C8HN4O2Rb (P21/c, no. 14), (100) face, OH-terminated, with RbCN2 beneath by r2SCAN+rVV10 => mean of the two principal surface stresses (tension positive) 0.1 N/m
Cu2 La1 N1 Sn1 (Cmcm, no. 63) by r2SCAN => ε2 at 3 eV excluding the intraband (Drude) term 15, ε2 at 5 eV excluding the intraband (Drude) term 6.6
Ag2 F6 Ir1 (P42/mnm, no. 136) by r2SCAN shifted to the HSE06 gap => long-wavelength index of refraction 1.76, electronic contribution to the dielectric constant 3.11, 589 nm refractive index 1.83, double refraction at long wavelengths 0.013, birefringence at 589 nm 0.006, threshold energy for direct absorption of 1 per micrometer 1.91 eV
Ag6 Mg5 Sc1 (Immm, no. 71) by r2SCAN => mean Bader basin volume V_Bader of Sc 11.7 Å^3, mean Bader basin volume V_Bader of Mg 6.4 Å^3, mean Bader basin volume V_Bader of Ag 29.6 Å^3
chromium tetraphosphide (Cc, no. 9) by r2SCAN => electronic DOS at the Fermi energy 0.24 per eV per atom
Au1 Pd8 Sn6 (R-3, no. 148), (10-11) face, 12.4 Å thick layer by HSE12s => electron work function 4.55 eV
Ce1 Cu2 La1 Si2 (P-6m2, no. 187) by r2SCAN (remark: doubtful) => atomic volume 21.0 Å3/atom
Ir1 S2 Y3 (I4/mmm, no. 139) by r2SCAN => shear modulus 45.7 GPa, tensile modulus 117 GPa, negative ratio of transverse to axial strain 0.28, crystal density 6.48 g/cc, B 89.5 GPa, universal anisotropic index 0.58
Co4 Mg1 Ni1 Si2 (P4/mmm, no. 123) by PBEsol => formation energy per atom -0.35 eV per atom
indium bismuthide (P2/m, no. 10), ordered P2/m structure with 42% unlike-atom pairs by LDA (remark: doubtful: it includes the strain energy of another functional's geometry) => total energy minus that of the P2/m configuration in which 50% of pairs are unlike 14.10 meV atom⁻¹
AgZn electrode on a-Al2O3 by r2SCAN with HSE06 band edges (remark: a learned potential made the glass; doubtful) => Schottky barrier Φp 4.436 eV
Ag2AuSiTe4 (I-42m) by r2SCAN+rVV10 => EFG tensor eigenvalue Vzz for Ag -3.11 ×10²¹ V/m², EFG asymmetry (Ag) 0.00, EFG tensor eigenvalue Vzz for Si -0.05 ×10²¹ V/m², EFG asymmetry (Si) 0.00, EFG tensor eigenvalue Vzz for Te 36.5 ×10²¹ V/m², EFG asymmetry (Te) 0.33